Simulation summary

Q: What does r²SCAN give for Sr2Pd3CuZn4 [P-4m2]?
A: The real relative permittivity (n² − k²) at 633 nm is -13 and the optical dielectric constant (imaginary part, 633 nm) is 12.

Task: estimate the r²SCAN result for Cu3VSe2S2 [#35] (remark: without LO-TO splitting).
Answer: maximum zone-center phonon frequency (no LO-TO splitting) 440 cm-1

Q: What does r²SCAN give for the (110) surface of HfCo5 [F-43m]?
A: The E_surf is 2.44 J/m2.

Task: estimate the PBEsol result for Na2H4InO4Cl [#129].
Answer: mean atomic volume 13.1 Å³ per atom

Q: What does r²SCAN+U with independent particles and HSE06's gap, at 589 nm give for VO [#194] (gap: HSE06, wavelength: 589, thickness: 500)?
A: The index of refraction at λ = 589 nm (if hν is below the direct bandgap) is 2.54 and the birefringence Δn at 589 nm for a photon energy below the direct gap is 0.183.

Task: estimate the r²SCAN result for SnIrTe [#14].
Answer: hole band mass in a direction inclined at 12° to [100] 0.17 m0, m*_h,b 0.48 m0 and effective hole mass along a direction tilted 12° from the normal to the a–b plane 0.92 m0

Task: estimate the r²SCAN result for Ba3Pd3Zn3GaSi2 [#8].
Answer: average DOS within approximately ±0.4 eV of the Fermi level 0.535 states/eV per atom and largest normal-mode wavenumber at the simulation cell's Brillouin-zone center 308.0 cm-1

Task: estimate the r²SCAN result for Nb12MoAl3 [#47].
Answer: real relative permittivity (n² − k²) at 633 nm -7.6 and optical dielectric constant (imaginary part, 633 nm) 30

Task: estimate the r²SCAN result for LaYFe2Si2 [#99].
Answer: elastic stiffness constant C11 143 GPa, elastic stiffness constant C12 33.0 GPa, elastic stiffness constant C13 58.8 GPa, elastic stiffness constant C33 83.7 GPa, elastic stiffness constant C44 35.7 GPa and elastic stiffness constant C66 68.2 GPa

Q: What does r²SCAN give for Ni2In-type Co2Ge?
A: The degree of current spin polarization (negative when minority-spin dominated) is 0.00 %, the ħω_p (minimum over directions) is 2.66 eV, the ħω_p (largest principal component) is 2.68 eV, the resistivity–mean free path product is 17.2 10⁻¹⁶ Ω m², the minimum ρλ over the transport axes is 15.4 10⁻¹⁶ Ω m² and the ρ_0λ along the worst transport axis is 18.3 10⁻¹⁶ Ω m².

Q: What does r²SCAN+rVV10 give for Tl2CeU2Se6 [C2/m]?
A: The Fermi-level DOS including spin-orbit effects is 0.17 per eV per atom.

Task: estimate the HSE06 result for L12 Ni3Co [#221] ((001) biaxial strain, ε = +0.8%) (remark: doubtful: the cells may be in different spin or electronic states, so their differences needn't come from the stated change).
Answer: lowest q = 0 optical phonon frequency ν_opt (minus sign if imaginary) 195.9 cm-1